DFT results

At the r2SCAN level, Pt3Fe on amorphous SiO2 (remark: a learned potential made the glass) shows an effective work function of 5.110 eV, a work function Φ of the detached electrode of 5.384 eV and a work of separation W_sep without relaxation of 0.359 J m-2.
According to r2SCAN, crystalline W3Ti on top of a-HfO2, interfacial oxygen 7 nm⁻² (remark: a learned potential made the glass; this method failed its lab check) has an effective work function of 4.245 eV.
According to r2SCAN, HfPt on amorphous SiO2 (remark: a learned potential made the glass) has an effective work function of 4.003 eV and a work function Φ of the detached electrode of 3.719 eV.
According to r2SCAN, W3Nb on top of a-Al2O3 (remark: a learned potential made the glass; this method failed a lab check: effective work function on HfO₂) has an effective work function of 4.087 eV.
According to r2SCAN, W3Lu on amorphous SiO2 (remark: a learned potential made the glass) has an effective work function of 3.476 eV and a work function Φ of the detached electrode of 3.029 eV.
According to r2SCAN, Sr on top of a-HfO2 (remark: a learned potential made the glass; this method failed a lab check: effective work function on HfO₂) has an effective work function of 3.20 eV.
According to r2SCAN, largely disordered Al3Zr on top of a-HfO2, interfacial oxygen 7 nm⁻² (remark: a learned potential made the glass; this method failed its lab check) has an effective work function of 3.413 eV.
At the r2SCAN level, InIr on amorphous HfO2 (remark: a learned potential made the glass; this method failed a lab check: effective work function on HfO₂) shows an effective work function of 3.996 eV.
At the r2SCAN level, crystalline MoRu on top of a-HfO2, interfacial oxygen 4.5 nm⁻² (remark: a learned potential made the glass; this method failed its lab check) shows an effective work function of 4.535 eV.
According to r2SCAN, crystalline Zr3AlN4 on top of a-HfO2, interfacial oxygen 2 nm⁻² (remark: a learned potential made the glass; this method failed its lab check) has an effective work function of 3.553 eV.
At the r2SCAN level, CoCr on amorphous ZrO2 (remark: a learned potential made the glass; this method failed a lab check: effective work function on HfO₂) shows an effective work function of 4.197 eV.
According to r2SCAN, crystalline AlCr on top of a-ZrO2, interfacial oxygen 4.5 nm⁻² (remark: a learned potential made the glass; this method failed its lab check) has an effective work function of 3.676 eV.
At the r2SCAN level, crystalline Hf3NbC4 on top of a-Al2O3, interfacial oxygen 7 nm⁻² (remark: a learned potential made the glass; this method failed its lab check) shows an effective work function of 4.138 eV.
According to r2SCAN, largely disordered Pb3Ni on top of a-HfSiO4, interfacial oxygen 7 nm⁻² (remark: a learned potential made the glass; this method failed its lab check) has an effective work function of 4.422 eV.
At the r2SCAN level, crystalline IrMo on top of a-ZrO2, interfacial oxygen 4.5 nm⁻² (remark: a learned potential made the glass; this method failed its lab check) shows an effective work function of 4.634 eV.
According to r2SCAN, W3Co on amorphous ZrO2 (remark: a learned potential made the glass; this method failed a lab check: effective work function on HfO₂) has an effective work function of 4.121 eV.
At the r2SCAN level, Au3Ru on top of a-Al2O3 (remark: a learned potential made the glass; this method failed a lab check: effective work function on HfO₂) shows an effective work function of 4.93 eV.
According to r2SCAN, crystalline PtRe on top of a-Al2O3, interfacial oxygen 7 nm⁻² (remark: a learned potential made the glass; this method failed its lab check) has an effective work function of 6.483 eV.
At the r2SCAN level, largely disordered Zn3Mo on top of a-HfO2, interfacial oxygen 7 nm⁻² (remark: a learned potential made the glass; this method failed its lab check) shows an effective work function of 4.766 eV.
According to r2SCAN, Zn3Mo on top of a-Al2O3 (remark: a learned potential made the glass; this method failed a lab check: effective work function on HfO₂) has an effective work function of 3.893 eV.
According to r2SCAN, largely disordered Mg3Nb on amorphous HfO2 with 4.5 O/nm² between them (remark: a learned potential made the glass; this method failed its lab check) has an effective work function of 3.476 eV.
According to r2SCAN, largely disordered Ni3Hf on amorphous HfO2 with 7 O/nm² between them (remark: a learned potential made the glass; this method failed its lab check) has an effective work function of 4.279 eV.
At the r2SCAN level, crystalline AlRe on top of a-HfO2 (remark: a learned potential made the glass; this method failed its lab check) shows an effective work function of 4.044 eV.
At the r2SCAN level, crystalline VN on amorphous HfO2 with 7 O/nm² between them (remark: a learned potential made the glass; this method failed its lab check) shows an effective work function of 4.143 eV.
At the r2SCAN level, FeZr on top of a-HfO2 (remark: a learned potential made the glass; this method failed a lab check: effective work function on HfO₂) shows an effective work function of 3.56 eV.
At the r2SCAN level, Sb3Tc on amorphous Al2O3 (remark: a learned potential made the glass; this method failed a lab check: effective work function on HfO₂) shows an effective work function of 4.690 eV.
At the r2SCAN level, largely disordered BeIr on amorphous ZrO2 with 2 O/nm² between them (remark: a learned potential made the glass; this method failed its lab check) shows an effective work function of 4.252 eV.
According to r2SCAN, AlHf on amorphous Al2O3 (remark: a learned potential made the glass; this method failed a lab check: effective work function on HfO₂) has an effective work function of 3.749 eV.
According to r2SCAN, Au3La on top of a-SiO2 (remark: a learned potential made the glass) has an effective work function of 3.53 eV, a work function Φ of the detached electrode of 3.06 eV and a work of separation W_sep without relaxation of 1.09 J m-2.
At the r2SCAN level, crystalline Hf3MoN4 on amorphous HfSiO4 with 2 O/nm² between them (remark: a learned potential made the glass; this method failed its lab check) shows an effective work function of 4.351 eV.
At the r2SCAN level, crystalline Ti3Os on top of a-HfO2, interfacial oxygen 4.5 nm⁻² (remark: a learned potential made the glass; this method failed its lab check) shows an effective work function of 3.739 eV.